According to r²SCAN, LaSc₂Rh in P4/mmm has an interband part of Im ε(ω) at a photon energy of 3 eV of 7.0 and an interband part of Im ε(ω) at a photon energy of 5 eV of 7.3.
At the r²SCAN level, Ta₆RhPt₅ in Immm shows an interband part of Im ε(ω) at a photon energy of 3 eV of 14 and an interband part of Im ε(ω) at a photon energy of 5 eV of 11.
At the r²SCAN level, Y₂PdGe₃ in Fmmm shows an interband part of Im ε(ω) at a photon energy of 0.5 eV of 23, an interband part of Im ε(ω) at a photon energy of 0.75 eV of 20, an interband part of Im ε(ω) at a photon energy of 1 eV of 14, an interband part of Im ε(ω) at a photon energy of 1.25 eV of 14, an interband part of Im ε(ω) at a photon energy of 1.5 eV of 19 and an interband part of Im ε(ω) at a photon energy of 2 eV of 22.
At the r²SCAN level, Hf₂ZrIn in I4/mmm shows an interband part of Im ε(ω) at a photon energy of 0.5 eV of 66, an interband part of Im ε(ω) at a photon energy of 0.75 eV of 50, an interband part of Im ε(ω) at a photon energy of 1 eV of 38, an interband part of Im ε(ω) at a photon energy of 1.25 eV of 28, an interband part of Im ε(ω) at a photon energy of 1.5 eV of 28 and an interband part of Im ε(ω) at a photon energy of 2 eV of 22.
According to r²SCAN, SrCa in Pmma has an interband part of Im ε(ω) at a photon energy of 0.5 eV of 45, an interband part of Im ε(ω) at a photon energy of 0.75 eV of 33, an interband part of Im ε(ω) at a photon energy of 1 eV of 25, an interband part of Im ε(ω) at a photon energy of 1.25 eV of 19, an interband part of Im ε(ω) at a photon energy of 1.5 eV of 17 and an interband part of Im ε(ω) at a photon energy of 2 eV of 8.1.
At the r²SCAN level, YZr2Ag in P4mm shows an interband part of Im ε(ω) at a photon energy of 3 eV of 12 and an interband part of Im ε(ω) at a photon energy of 5 eV of 5.6.
According to r2SCAN+rVV10, PdTeSe in P3m1 has an interband part of Im ε(ω) at a photon energy of 0.5 eV of 77, an interband part of Im ε(ω) at a photon energy of 0.75 eV of 55, an interband part of Im ε(ω) at a photon energy of 1 eV of 48, an interband part of Im ε(ω) at a photon energy of 1.25 eV of 46, an interband part of Im ε(ω) at a photon energy of 1.5 eV of 43 and an interband part of Im ε(ω) at a photon energy of 2 eV of 25.
At the r²SCAN level, LuCoGe₂ in Cmcm shows an interband part of Im ε(ω) at a photon energy of 0.5 eV of 40, an interband part of Im ε(ω) at a photon energy of 0.75 eV of 28, an interband part of Im ε(ω) at a photon energy of 1 eV of 19, an interband part of Im ε(ω) at a photon energy of 1.25 eV of 16, an interband part of Im ε(ω) at a photon energy of 1.5 eV of 16 and an interband part of Im ε(ω) at a photon energy of 2 eV of 11.
According to r²SCAN, MgRhSn₄ in I4/mcm has an interband part of Im ε(ω) at a photon energy of 3 eV of 21 and an interband part of Im ε(ω) at a photon energy of 5 eV of 7.8.
At the r²SCAN level, CaLaInAl in F-43m shows an interband part of Im ε(ω) at a photon energy of 0.5 eV of 7.4, an interband part of Im ε(ω) at a photon energy of 0.75 eV of 16, an interband part of Im ε(ω) at a photon energy of 1 eV of 18, an interband part of Im ε(ω) at a photon energy of 1.25 eV of 24, an interband part of Im ε(ω) at a photon energy of 1.5 eV of 24 and an interband part of Im ε(ω) at a photon energy of 2 eV of 31.
According to r²SCAN, MgRuSn in Imma has an interband part of Im ε(ω) at a photon energy of 3 eV of 8.2 and an interband part of Im ε(ω) at a photon energy of 5 eV of 7.5.
At the r²SCAN level, YTiSi3 in P63/mmc shows an interband part of Im ε(ω) at a photon energy of 3 eV of 18 and an interband part of Im ε(ω) at a photon energy of 5 eV of 11.